Computed values

Br1 Cs1 F3 O1 Ta1 (P1) by rVV10 -> cell volume V (Z = 1) 155.5 Å³
Ba2 Mg1 P2 (Cmc2₁) by r2SCAN+D4 -> unit-cell volume 607.3 Å³, number of formula units Z 4
La3 Nd1 Ni4 (P3m1) by DFT-r2SCAN -> volume of the unit cell (Z = 1) 205.9 Å³
CaTl2 (P63/mmc) by DFT-r2SCAN -> unit cell volume 173.5 Å³, number of atoms in the cell 6
Heusler MnNi₂Sb by DFT-PBEsol -> volume of the conventional unit cell (Z = 4) 212.3 Å³
half-Heusler LiInGe (F-43m) by DFT-r2SCAN -> unit cell volume 252.4 Å³, number of formula units Z 4, volume per atom 21.03 Å³
Al5 Cu2 Ni2 Ru1 (P4/mmm) by PET-OMat-S (machine-learned potential) -> cell volume (Z = 1) 128.6 Å³
Pt1 W1 (P4/mmm) by EAM (force field) -> cell volume 33.27 Å³, number of formula units Z 1, volume per atom 16.64 Å³
Ge1 O4 Zr1 (P-4m2) by PBE+U -> unit cell volume (6 atoms) 66.16 Å³
Ca2 Ir1 Sr1 (Cmcm) by DFT-r2SCAN -> cell volume V 498.2 Å³, number of formula units Z 4
TaAl3 (P4/mmm) by DFT (LDA) -> unit cell volume (Z = 1) 63.83 Å³
Cl1 In5 Se5 (P2₁/m) by r2SCAN+rVV10 -> conventional cell volume (22 atoms) 579.7 Å³